DFT results

Bi1 Cu1 O1 S1 (No. 129); r2SCAN+rVV10; unit cell volume (Z = 2) 126.5 Å³; volume per atom 15.81 Å³
Mo2 Nb1 Si8 Zr1 (No. 38); r²SCAN; volume of the conventional unit cell 357.2 Å³; number of formula units Z 2
ordered Hf0.25Zr0.25Ti0.5N (No. 123); PBEsol; unit-cell volume (8 atoms) 84.69 Å³
InAlN2 (R-3m); PET-MAD-S 1.6 (machine-learned potential); unit cell volume (hexagonal axes) 124.4 Å³; number of atoms in the cell 12; volume per atom 10.37 Å³
La1 O4 Zn3 (No. 215); MACE-MPA-0 (machine-learned potential); unit cell volume 119.0 Å³; number of formula units Z 1
YCuSnSe2S (Cmcm); r²SCAN; unit-cell volume 542.6 Å³; number of atoms in the cell 24
Ni4TaNb3Sb4O24 (P1); r2SCAN+U; cell volume V 402.8 Å³; number of atoms in the cell 36
Bi4 Sb2 Se9 (No. 8); PET-OMAD-S+D3(BJ) (machine-learned potential); unit cell volume (Z = 2) 779.9 Å³; volume per atom 26.00 Å³
Al1 Ga1 N1 Sb1 (No. 160); PET-OMat-S (machine-learned potential); cell volume (hexagonal axes, 12 atoms) 220.5 Å³
WSnTe4 (P1); r2SCAN+rVV10; unit-cell volume 173.1 Å³; number of atoms in the cell 6
Ca1 Mn1 N3 Ti1 (No. 12); r2SCAN+U; unit-cell volume (24 atoms) 282.7 Å³
N8 Si5 Zr1 (No. 166); SevenNet-l3i5+D3(BJ) (machine-learned potential); cell volume (hexagonal axes) 384.6 Å³; number of formula units Z 3
Tc4GeAs6Te (Pm); LDA; volume of the conventional unit cell (Z = 1) 208.6 Å³
CdHgZn2S4 (R3m); HSE06; unit-cell volume (hexagonal axes) 546.2 Å³; number of formula units Z 3
Ga3 O8 Sc1 Zn2 (No. 166); SG4; volume of the unit cell (hexagonal axes, 42 atoms) 452.4 Å³; volume per atom 10.77 Å³
Cd4 P3 Rb1 (No. 166); LDA; volume of the conventional unit cell (hexagonal axes) 568.6 Å³; number of formula units Z 3
Cu1 Li1 Sn1 (No. 194); PBEsol; unit cell volume 98.33 Å³; number of atoms in the cell 6
SnSi6 (R3m); PBE; cell volume V (hexagonal axes, Z = 6) 939.9 Å³; volume per atom 22.38 Å³
Cu2 Mg4 Y1 (No. 136); r²SCAN; unit cell volume (14 atoms) 283.1 Å³
Pb2CdWO6 (Pmn21); r2SCAN+rVV10; cell volume V (Z = 2) 285.6 Å³; volume per atom 14.28 Å³
Cd1 Ni5 (No. 65); PBEsol; unit cell volume (12 atoms) 140.5 Å³
As1 Mg2 Rb1 Se1 (No. 119); PBEsol (remark: doubtful); conventional cell volume (10 atoms) 317.7 Å³
Al6 As4 Ga3 Sb5 (No. 5); r2SCAN+rVV10; unit cell volume 934.2 Å³; number of formula units Z 2
Lu1 Pb1 Pd2 (No. 194); r²SCAN; cell volume V (Z = 2) 162.9 Å³; volume per atom 20.36 Å³